Simulation summary

Crystal & Symmetry & System & Functional & Remark & Result \\
\hline
c-Zr3N4 & I-43d & electrons & r2SCAN + SOC & The undoped crystal's own electrons and holes change the coefficient by 10 μV/K or more up to 10¹⁸ per cm³ at 900 K, and the second set's often at heavier doping and lower temperature too. Those values hang on the gap, and on giving electrons and holes the same relaxation time. r2SCAN usually makes a gap too narrow. HSE06 gives these bands a gap of 1.53 eV & thermoelectric power (TEP) at 900 K with doping of 1e+18 per cubic centimetre -540 μV K⁻¹; thermoelectric power (TEP) at 900 K with doping of 1e+19 per cubic centimetre -389 μV K⁻¹; thermoelectric power (TEP) at 900 K with doping of 1e+20 per cubic centimetre -202 μV K⁻¹; thermoelectric power (TEP) at 900 K with doping of 1e+21 per cubic centimetre -69 μV K⁻¹ \\
CaYCuSe2S & Cmcm & electrons & HSE06 + SOC & - & thermoelectric power (TEP) at 900 K with doping of 1e+18 per cubic centimetre -582 μV K⁻¹; thermoelectric power (TEP) at 900 K with doping of 1e+19 per cubic centimetre -384 μV K⁻¹; thermoelectric power (TEP) at 900 K with doping of 1e+20 per cubic centimetre -196 μV K⁻¹; thermoelectric power (TEP) at 900 K with doping of 1e+21 per cubic centimetre -62 μV K⁻¹ \\
CdCl2 (cadmium dichloride) & R-3m, rhombohedral & electron transport & HSE06 + SOC & - & thermoelectric power (TEP) at 900 K with doping of 1e+18 per cubic centimetre -510 μV K⁻¹; thermoelectric power (TEP) at 900 K with doping of 1e+19 per cubic centimetre -314 μV K⁻¹; thermoelectric power (TEP) at 900 K with doping of 1e+20 per cubic centimetre -138 μV K⁻¹ \\
Ba3Sr3As4P2 & P-62m, hexagonal & electron transport & r2SCAN + SOC & The undoped crystal's own electrons and holes change the coefficient by 10 μV/K or more up to 10¹⁸ per cm³ at 600 K and up to 10¹⁹ at 900 K, and the second set's often at heavier doping and lower temperature too. Those values hang on the gap, and on giving electrons and holes the same relaxation time. r2SCAN usually makes a gap too narrow. HSE06 gives these bands a gap of 0.87 eV & thermoelectric power (TEP) at 900 K with doping of 1e+18 per cubic centimetre -308 μV K⁻¹; thermoelectric power (TEP) at 900 K with doping of 1e+19 per cubic centimetre -369 μV K⁻¹; thermoelectric power (TEP) at 900 K with doping of 1e+20 per cubic centimetre -218 μV K⁻¹; thermoelectric power (TEP) at 900 K with doping of 1e+21 per cubic centimetre -99 μV K⁻¹ \\
A-type Y2O3 & P-3m1 & holes & r2SCAN + SOC & - & thermoelectric power (TEP) at 900 K with doping of 1e+18 per cubic centimetre 796 μV K⁻¹; thermoelectric power (TEP) at 900 K with doping of 1e+19 per cubic centimetre 598 μV K⁻¹; thermoelectric power (TEP) at 900 K with doping of 1e+20 per cubic centimetre 404 μV K⁻¹; thermoelectric power (TEP) at 900 K with doping of 1e+21 per cubic centimetre 232 μV K⁻¹ \\
K3ErV2O8 & P-3m1, trigonal & electron transport & HSE06 & - & thermoelectric power (TEP) at 900 K with doping of 1e+18 per cubic centimetre -764 μV K⁻¹; thermoelectric power (TEP) at 900 K with doping of 1e+19 per cubic centimetre -566 μV K⁻¹; thermoelectric power (TEP) at 900 K with doping of 1e+20 per cubic centimetre -368 μV K⁻¹; thermoelectric power (TEP) at 900 K with doping of 1e+21 per cubic centimetre -180 μV K⁻¹ \\
Sr3Al2P4 & C2/c, monoclinic & p-type conduction & HSE06 + SOC & - & thermoelectric power (TEP) at 900 K with doping of 1e+18 per cubic centimetre 586 μV K⁻¹; thermoelectric power (TEP) at 900 K with doping of 1e+19 per cubic centimetre 389 μV K⁻¹; thermoelectric power (TEP) at 900 K with doping of 1e+20 per cubic centimetre 202 μV K⁻¹; thermoelectric power (TEP) at 900 K with doping of 1e+21 per cubic centimetre 71 μV K⁻¹ \\
PbZrF6 (lead hexafluorozirconate) & Cmme, orthorhombic & electron transport & HSE06 + SOC & - & thermoelectric power (TEP) at 900 K with doping of 1e+18 per cubic centimetre -790 μV K⁻¹; thermoelectric power (TEP) at 900 K with doping of 1e+19 per cubic centimetre -592 μV K⁻¹; thermoelectric power (TEP) at 900 K with doping of 1e+20 per cubic centimetre -393 μV K⁻¹; thermoelectric power (TEP) at 900 K with doping of 1e+21 per cubic centimetre -191 μV K⁻¹ \\